First-principles data

With MACE-MPA-0 (machine-learned potential), we obtain for monoclinic Cu4ReSeTe3 [#8] a conventional cell volume (18 atoms) of 405.2 Å³. Calculations on monoclinic Ge2KPt2 [#15] with r²SCAN yield a volume of the conventional unit cell of 456.2 Å³ and a number of atoms in the cell of 20. Calculations on rhombohedral CNTiW [#160] with PBEsol yield a unit cell volume (hexagonal axes) of 118.7 Å³ and a number of atoms in the cell of 12. With r²SCAN, we obtain for LuIn3 [Pm-3m] a unit cell volume of 94.92 Å³ and a number of atoms in the cell of 4. Calculations on tetragonal CHfInSc2 [#123] with HISS+SOC yield a conventional cell volume (5 atoms) of 91.51 Å³. With HSE06, we obtain for WC-type MoN [P-6m2] a conventional cell volume of 19.69 Å³ and a number of formula units Z of 1. With r²SCAN+rVV10, we obtain for orthorhombic Te3Y [#63] a cell volume V (Z = 4) of 482.2 Å³. With r²SCAN, we obtain for Hf36CoSi17C18 [Amm2] a conventional cell volume of 2229 Å³ and a number of atoms in the cell of 144.